Calculations on n-type carriers in tetragonal Ca3 Ga2 O6 (I4/mmm, No. 139) with r2SCAN with spin–orbit coupling yield a Seebeck coefficient S at T = 900 K and doping concentration 1e+18 cm⁻³ of -550 uV/K, a Seebeck coefficient S at T = 900 K and doping concentration 1e+19 cm⁻³ of -354 uV/K and a Seebeck coefficient S at T = 900 K and doping concentration 1e+20 cm⁻³ of -170 uV/K.

Calculations on CaMn(SeO4)2 (I-4m2) with r2SCAN+U yield a m* of holes parallel to the (001) plane of 33 m_0 and a c-axis hole effective mass of 3.4 m_0.